{"compound": "AlB2-type ZrB2", "system": "(10-10) biaxial strain, ε = -0.5%", "method": "hybrid DFT (HSE06)", "DOS within ~0.2 eV of E_F [states/eV per atom]": 0.081, "ΔE vs. the undeformed cell [meV atom⁻¹]": 1.021, "mean in-plane normal stress in the tension-positive convention [GPa]": -3.271}
{"compound": "W2N", "space_group": "No. 58", "method": "r2SCAN+SOC", "DOS within ~0.2 eV of E_F [states/eV per atom]": 0.531}
{"compound": "ZrAgAl", "space_group": "No. 187", "system": "(11-20) facet, 6.7 Å thick layer", "method": "r2SCAN+rVV10+SOC", "DOS within ~0.2 eV of E_F [states/eV per atom]": 0.822}
{"compound": "ZnSc2GeO6", "space_group": "No. 123", "method": "DFT (r2SCAN)", "DOS within ~0.2 eV of E_F [states/eV per atom]": 0.138}
{"compound": "TiRh2Al5", "space_group": "No. 8", "method": "HSE12s", "DOS within ~0.2 eV of E_F [states/eV per atom]": 0.374}
{"compound": "TiMn2", "space_group": "No. 227", "system": "moments at tetrahedral angles", "method": "DFT (LDA)", "DOS within ~0.2 eV of E_F [states/eV per atom]": 1.619, "largest local magnetic moment (spin contribution) [μB]": 0.000}
{"compound": "Pt2Al3", "space_group": "No. 164", "method": "hybrid DFT (HSE06)", "DOS within ~0.2 eV of E_F [states/eV per atom]": 0.148}
{"compound": "TaPd3", "space_group": "No. 59", "method": "DFT (LDA)", "DOS within ~0.2 eV of E_F [states/eV per atom]": 0.540}
{"compound": "Hf4C2AsSe", "space_group": "No. 187", "method": "BEEF-vdW", "DOS within ~0.2 eV of E_F [states/eV per atom]": 0.322}
{"compound": "Y2InS", "space_group": "R-3m", "system": "on the lattice of Sc2InS", "method": "hybrid DFT (HSE06)", "DOS within ~0.2 eV of E_F [states/eV per atom]": 0.384}
{"compound": "Zr2RhAu6", "space_group": "C2/m", "system": "(100) surface, 12.0 Å film", "method": "TASK", "DOS within ~0.2 eV of E_F [states/eV per atom]": 0.544}
{"compound": "AlTi", "space_group": "Cmme", "method": "LAK", "DOS within ~0.2 eV of E_F [states/eV per atom]": 0.904, "mean Fermi velocity ⟨v_F⟩ [10⁵ m/s]": 2.635}
{"compound": "VPt3", "space_group": "No. 221", "system": "(001) biaxial strain, ε = +3%", "measured": "unstrained VPt3 (phase not stated): ordered moment = 1 μB (for V, 1.7 K, atomically ordered)", "method": "r2SCAN-L", "DOS within ~0.2 eV of E_F [states/eV per atom]": 1.112, "DOS spin polarization near E_F [%]": 65.80, "largest local magnetic moment (spin contribution) [μB]": 1.596, "ΔE vs. the undeformed cell [meV atom⁻¹]": 22.15, "mean in-plane normal stress in the tension-positive convention [GPa]": 7.722}
{"compound": "CaNiN", "space_group": "No. 131", "method": "DFT-PBEsol", "DOS within ~0.2 eV of E_F [states/eV per atom]": 0.457, "arithmetic mean of the Voigt and Reuss shear moduli [GPa]": 59.61, "Young's modulus (Voigt–Reuss–Hill average) [GPa]": 153.0, "elastic stiffness constant C11 [GPa]": 324.3, "elastic stiffness constant C12 [GPa]": 54.96, "elastic stiffness constant C13 [GPa]": 56.65}
{"compound": "Hf3PO", "space_group": "Cmcm", "method": "optPBE-vdW", "DOS within ~0.2 eV of E_F [states/eV per atom]": 0.543}
{"compound": "PdAlF6", "space_group": "No. 12", "system": "lattice parameters set to PdInF6 values", "method": "r2SCAN+rVV10", "remark": "doubtful: the average over energy may be far from the value at the Fermi level itself, and can even change the other way", "DOS within ~0.2 eV of E_F [states/eV per atom]": 0.668}
{"compound": "IrAg2CuAl4", "space_group": "No. 156", "system": "uniaxial strain ε = +0.8% along [11-20]", "method": "vdW-DF-cx", "DOS within ~0.2 eV of E_F [states/eV per atom]": 0.236}
{"compound": "TaMoPt4", "space_group": "No. 47", "method": "DFT (LDA)", "DOS within ~0.2 eV of E_F [states/eV per atom]": 0.588}
{"compound": "Ti4TaN4", "space_group": "No. 87", "method": "GAM", "DOS within ~0.2 eV of E_F [states/eV per atom]": 0.426}
{"compound": "CaAg2Ga3", "space_group": "No. 191", "system": "lattice parameters set to CaCu2Ga3 values", "method": "DFT-PBEsol", "DOS within ~0.2 eV of E_F [states/eV per atom]": 0.234}
{"compound": "LaNiSi2", "space_group": "No. 166", "method": "MS1", "DOS within ~0.2 eV of E_F [states/eV per atom]": 0.380, "mean Fermi velocity ⟨v_F⟩ [10⁵ m/s]": 5.628}
{"compound": "AuPd2InSn2", "space_group": "No. 164", "system": "(10-10) facet, 4.0 Å thick layer", "method": "hybrid DFT (HSE06)", "DOS within ~0.2 eV of E_F [states/eV per atom]": 0.441}
{"compound": "ZrPdAuIn", "space_group": "No. 216", "method": "DFT-PBEsol", "DOS within ~0.2 eV of E_F [states/eV per atom]": 0.435, "mean Fermi velocity ⟨v_F⟩ [10⁵ m/s]": 5.798, "arithmetic mean of the Voigt and Reuss shear moduli [GPa]": 29.14, "Young's modulus (Voigt–Reuss–Hill average) [GPa]": 82.16, "elastic stiffness constant C11 [GPa]": 161.2, "elastic stiffness constant C12 [GPa]": 147.4}
{"compound": "Nb3VTe8", "space_group": "No. 166", "system": "2D sheet, layer count 3", "method": "r2SCAN+D3(BJ)", "remark": "not the ground state", "DOS within ~0.2 eV of E_F [states/eV per atom]": 0.337, "DOS spin polarization near E_F [%]": 15.99, "largest local magnetic moment (spin contribution) [μB]": 2.008}
{"compound": "PtAu2AgIn2", "space_group": "No. 160", "system": "6 GPa", "method": "BLYP", "DOS within ~0.2 eV of E_F [states/eV per atom]": 0.366}
{"compound": "hexagonal PdTe", "system": "(10-10) facet, 10.8 Å thick layer", "method": "DFT (r2SCAN)", "DOS within ~0.2 eV of E_F [states/eV per atom]": 0.456}
{"compound": "BaZn2AsSb", "space_group": "No. 129", "system": "(100) facet, 7.3 Å thick layer", "method": "DFT (r2SCAN)", "DOS within ~0.2 eV of E_F [states/eV per atom]": 0.381}
{"compound": "Ni4ZnGaN2", "space_group": "No. 187", "method": "DFT (r2SCAN)", "DOS within ~0.2 eV of E_F [states/eV per atom]": 0.680, "arithmetic mean of the Voigt and Reuss shear moduli [GPa]": 68.87, "Young's modulus (Voigt–Reuss–Hill average) [GPa]": 182.0, "elastic stiffness constant C11 [GPa]": 239.1, "elastic stiffness constant C12 [GPa]": 106.3, "elastic stiffness constant C13 [GPa]": 145.6}
{"compound": "Y5Ag", "space_group": "No. 123", "system": "(110) facet, 10.0 Å thick layer", "method": "SOGGA", "DOS within ~0.2 eV of E_F [states/eV per atom]": 1.757}
{"compound": "SiAs", "space_group": "I4mm", "system": "on the lattice of GeAs", "method": "GAM", "DOS within ~0.2 eV of E_F [states/eV per atom]": 0.278, "mean Fermi velocity ⟨v_F⟩ [10⁵ m/s]": 11.92, "direction-averaged ω_p [eV]": 6.877, "ab-plane unscreened plasma frequency [eV]": 8.277, "Drude ħω_p (c-axis component) [eV]": 2.206, "directionally averaged resistivity–mean free path product [10⁻¹⁶ Ω m²]": 12.93}
{"compound": "Co3AuSn2", "system": "(10-10) film, about 11 Å thick (on the ordered crystal's own axes), with In for the outermost Sn", "method": "DFT-PBEsol", "DOS within ~0.2 eV of E_F [states/eV per atom]": 1.079, "DOS spin polarization near E_F [%]": -37.06, "largest local magnetic moment (spin contribution) [μB]": 1.354}
{"compound": "Ni3Co2", "space_group": "No. 15", "method": "hybrid DFT (HSE06)", "DOS within ~0.2 eV of E_F [states/eV per atom]": 0.270, "DOS spin polarization near E_F [%]": -23.84, "largest local magnetic moment (spin contribution) [μB]": 2.157}